With PET-MAD-S 1.6 (machine-learned potential), we obtain for CaZn₂Si₂ [No. 44] a unit cell volume of 178.6 Å³ and a number of atoms in the cell of 10.
With DFT (PBEsol), we obtain for ScZrFeCo [P4mm] a unit cell volume (Z = 1) of 59.84 Å³ and a volume per atom of 14.96 Å³.
With PET-OMat-S (machine-learned potential), we obtain for AgCu [No. 194] a unit cell volume of 67.99 Å³ and a number of atoms in the cell of 4.
With DFT (PBEsol), we obtain for SnSi₂CGe₂ [No. 156] a unit cell volume of 116.1 Å³ and a number of formula units Z of 1.
Calculations on hexagonal La2O3 [P-3m1] with PET-MAD-S 1.6 (machine-learned potential) yield a unit cell volume of 81.51 Å³ and a number of atoms in the cell of 5.
With HSE06 hybrid DFT, we obtain for RhPt₃ [No. 221] a unit cell volume (4 atoms) of 58.89 Å³.
With PET-OMAD-S (machine-learned potential), we obtain for ordered Mg₀.₅Zn₀.₅Ag [No. 225] a unit cell volume of 259.1 Å³ and a number of atoms in the cell of 16.
With HSE06 hybrid DFT, we obtain for CoCuTi₂ [No. 44] a unit cell volume of 109.4 Å³ and a number of atoms in the cell of 8.
Calculations on alpha-quartz SiO₂ with r2SCAN meta-GGA yield a unit cell volume of 113.5 Å³ and a number of formula units Z of 3.
With r2SCAN meta-GGA, we obtain for ZnBeS2 [Pna21] a unit cell volume (Z = 4) of 269.1 Å³ and a volume per atom of 16.82 Å³.
Calculations on SrBaAgBi [No. 216] with DFT-LDA yield a unit cell volume of 511.0 Å³ and a number of atoms in the cell of 16.
With DFT-LDA, we obtain for Cs₂CaF₄ [No. 139] a unit cell volume of 273.3 Å³ and a number of formula units Z of 2.